PBE gives Y4Pt3Sb4 [P-43m] a volumetric mass density of 8.52 g/cm^3, a decomposition energy (negative if stable) of 34 meV atom⁻¹, an energy of cohesion of 5.19 eV atom⁻¹ and a DOS at the Fermi level of 0.124 per eV per atom.
r2SCAN predicts that K3Na3H2Te2 [R-3m] has a volumetric mass density of 2.86 g/cm^3, a decomposition energy (negative if stable) of 45 meV atom⁻¹ and an energy of cohesion of 2.31 eV atom⁻¹.
r²SCAN+rVV10 predicts that AcAsTe3S [P4/nmm] has a volumetric mass density of 6.86 g/cm^3, an energy of cohesion of 3.89 eV atom⁻¹ and a DOS at the Fermi level of 0.204 per eV per atom.
r2SCAN gives Pd9Al16 [Fm-3m] a volumetric mass density of 5.55 g/cm^3, a decomposition energy (negative if stable) of 41 meV atom⁻¹, an energy of cohesion of 4.46 eV atom⁻¹ and a DOS at the Fermi level of 0.31 per eV per atom.
r²SCAN+rVV10 predicts that PtSbI [P42/mmc] has a volumetric mass density of 8.31 g/cm^3, a decomposition energy (negative if stable) of -7 meV atom⁻¹, an energy of cohesion of 3.83 eV atom⁻¹ and a DOS at the Fermi level of 0.20 per eV per atom.
PBE gives Ta3NbS10 [P4mm] a volumetric mass density of 3.297 g/cm^3, an average nearest-neighbour interatomic distance of 2.331 Å, a length of lattice vector a of 6.506 Å, a unit-cell edge length c of 11.38 Å and a ⟨dNN⟩ (S site, 2-fold coordination) of 2.351 Å.
r²SCAN+U gives Co3As2O6 [I-43m] a volumetric mass density of 4.20 g/cm^3.
r²SCAN+rVV10 predicts that Cs2Te3 [Immm] has a volumetric mass density of 5.03 g/cm^3, a decomposition energy (negative if stable) of -15 meV atom⁻¹ and an energy of cohesion of 2.74 eV atom⁻¹.
r2SCAN predicts that Ca5ZnSn3 [P63/mcm] has a volumetric mass density of 3.98 g/cm^3, a decomposition energy (negative if stable) of 90 meV atom⁻¹, an energy of cohesion of 3.02 eV atom⁻¹ and a DOS at the Fermi level of 0.73 per eV per atom.
r²SCAN+U+rVV10 predicts that MnNbCl6 [P2/m] has a volumetric mass density of 3.06 g/cm^3 and a decomposition energy (negative if stable) of 46 meV atom⁻¹.
r2SCAN predicts that CaPbTeO6 [P312] has a volumetric mass density of 6.19 g/cm^3 and an energy of cohesion of 4.32 eV atom⁻¹.
r2SCAN gives TlNiCl3 [P63/mmc] a volumetric mass density of 5.13 g/cm^3, a decomposition energy (negative if stable) of -16 meV atom⁻¹ and an energy of cohesion of 3.26 eV atom⁻¹.
r²SCAN+rVV10 gives 10H-PbI2 [P3m1] a volumetric mass density of 6.01 g/cm^3, a decomposition energy (negative if stable) of -732 meV atom⁻¹ and an energy of cohesion of 2.74 eV atom⁻¹. In the lab, PbI2 (P-3m1) shows a cohesive energy of 140.5 kcal/mol (298 K). In the lab, PbI2 (hexagonal, layered, P-3m1) shows a density of 6.2 g/cm³.
PBE predicts that EuMgPd2 [Fm-3m] has a volumetric mass density of 7.90 g/cm^3, a decomposition energy (negative if stable) of 130 meV atom⁻¹, an energy of cohesion of 3.30 eV atom⁻¹ and a DOS at the Fermi level of 1.33 per eV per atom.
r2SCAN predicts that CaPtPb [P4/nmm] has a volumetric mass density of 9.59 g/cm^3, a decomposition energy (negative if stable) of 239 meV atom⁻¹, an energy of cohesion of 4.09 eV atom⁻¹ and a DOS at the Fermi level of 0.54 per eV per atom.
r2SCAN predicts that brannerite-type ZnV2O6 has a volumetric mass density of 4.36 g/cm^3, a decomposition energy (negative if stable) of 4 meV atom⁻¹ and an energy of cohesion of 5.43 eV atom⁻¹. Experiment gives ZnV2O6 (C2) a density of 4350 kg/m³.
r2SCAN predicts that SrBeSi [Imma] has a volumetric mass density of 3.15 g/cm^3, an energy of cohesion of 3.58 eV atom⁻¹ and a DOS at the Fermi level of 0.324 per eV per atom.
r2SCAN predicts that MnCo2Pt2 [C2/m] has a volumetric mass density of 13.70 g/cm^3, an energy of cohesion of 5.04 eV atom⁻¹ and a DOS at the Fermi level of 0.569 per eV per atom.
r2SCAN predicts that CsAuGa [Cmce] has a volumetric mass density of 5.88 g/cm^3, a decomposition energy (negative if stable) of 157 meV atom⁻¹, an energy of cohesion of 2.51 eV atom⁻¹ and a DOS at the Fermi level of 0.20 per eV per atom.
r2SCAN gives VWRe2B4 [Pmm2] a volumetric mass density of 13.78 g/cm^3, a decomposition energy (negative if stable) of 114 meV atom⁻¹, an energy of cohesion of 6.98 eV atom⁻¹ and a DOS at the Fermi level of 0.40 per eV per atom.
r²SCAN+rVV10 predicts that Sr2AgO3 [Immm] has a volumetric mass density of 5.94 g/cm^3, a decomposition energy (negative if stable) of -10 meV atom⁻¹, an energy of cohesion of 4.77 eV atom⁻¹ and a DOS at the Fermi level of 0.10 per eV per atom.
r2SCAN predicts that Y3Pt6Al5 [Immm] has a volumetric mass density of 10.34 g/cm^3, a decomposition energy (negative if stable) of 108 meV atom⁻¹, an energy of cohesion of 5.73 eV atom⁻¹ and a DOS at the Fermi level of 0.48 per eV per atom.
r2SCAN gives Cs3AgNiO3 [I4mm] a volumetric mass density of 4.82 g/cm^3 and an energy of cohesion of 3.33 eV atom⁻¹.
r2SCAN predicts that NbVNi2B2 [Pmn21] has a volumetric mass density of 7.67 g/cm^3, an energy of cohesion of 6.05 eV atom⁻¹ and a DOS at the Fermi level of 0.15 per eV per atom.